Computed values

crystal & method & result \\
\hline
AgAl in which zinc replaces 5 of 10 silver atoms & DFT (r2SCAN) & ΔV/V on formation from the elements -0.654 %; energy of formation ΔE$_{f}$ -0.00805 eV/atom; formation energy relative to competing phases 0.010 eV/atom \\
AuAl2 & DFT (r2SCAN) & ΔV/V on formation from the elements 9.94 %; energy of formation ΔE$_{f}$ -139.8 kJ/mol; formation energy relative to competing phases -63 kJ/mol; Young's modulus 121 GPa; B$_{0}$ 119 GPa; shear modulus G 46 GPa \\